DFT results

tetragonal ordered BeTe0.75Se0.25 (space group P-4m2) (temperature: 300, grain: 20, mass of: Be, mass: 24.3) was studied in Boltzmann equation in r²SCAN+rVV10, with Be's mass set to 24.3, where its orientationally averaged lattice thermal conductivity κ_lat with boundary scattering in 20 nm grains and the mass of one element changed (r²SCAN-BTE, T = 300 K) equals 6.05 W/m·K.
Within HSE06 + spin-orbit coupling, electrons in Zn2GaPN4 (space group I-4) is found to have a largest ratio of power factor to scattering time at room temperature of 2.3 ×10¹⁰ W/(m K² s), a largest ratio of power factor to scattering time at 600 K of 6.4 ×10¹⁰ W/(m K² s) and a largest ratio of power factor to scattering time at 900 K of 12 ×10¹⁰ W/(m K² s).
Within DFT-r2SCAN, tetragonal V5GeB2 (space group I4/mcm) is found to have a n(B 2p) per atom summed over filled states of 2.7 and an occupied B 2p band center relative to the Fermi level of -3.44 eV.
Within DFT-r2SCAN, tetragonal Zn2AuY3 (space group P4/mmm) is found to have an atomic volume of 22.7 Å³/atom.
Within PET-MAD-S 1.6 (machine-learned potential), monoclinic ordered Sc0.6Al0.4N (space group C2/m) is found to have a bulk modulus B of 212 GPa.
monoclinic Co(OH)2 (cobalt hydroxide) (space group C2/m) was studied in r²SCAN+U+rVV10, where its m_e* at 3° from a equals 0.40 m_e, its electron mass parallel to the b-axis equals 0.45 m_e and its electron effective mass at 3° from the normal to the ab plane equals 0.47 m_e.
PaCl5 (space group C2/c) was studied in DFT-HSE06, where its calculated band gap E_g equals 3.79 eV.
Within r²SCAN+rVV10, amorphous Ge11In10.6Sn10.6Zn4.4O63.4 (remark: a learned potential made the glass) is found to have an optical dielectric constant of 3.95 and a static relative permittivity of 12.9.
Li2TiSe3 (space group Imm2) was studied in DFT-r2SCAN, where its formation enthalpy equals -1.29 eV/atom.
tetragonal RhMo (space group P4/mmm) was studied in DFT-r2SCAN, where its n(Mo 4d) per atom summed over filled states equals 5.1, its occupied Mo 4d band center relative to the Fermi level equals -2.84 eV, its n(Rh 4d) per atom summed over filled states equals 8.1 and its occupied Rh 4d band center relative to the Fermi level equals -3.24 eV.
Within r²SCAN+U, Ni3Mn2Nb(PO4)6 (space group P1) is found to have an atomic volume of 12.1 Å³/atom.
Electrons in PbTi2O5 (space group Pmmn) was studied in HSE06 + spin-orbit coupling, where its Seebeck coefficient at room temperature and a carrier concentration of 1e+18 cm⁻³ equals -628 μV K⁻¹, its Seebeck coefficient at room temperature and a carrier concentration of 1e+19 cm⁻³ equals -430 μV K⁻¹, its Seebeck coefficient at room temperature and a carrier concentration of 1e+20 cm⁻³ equals -232 μV K⁻¹ and its Seebeck coefficient at room temperature and a carrier concentration of 1e+21 cm⁻³ equals -59 μV K⁻¹.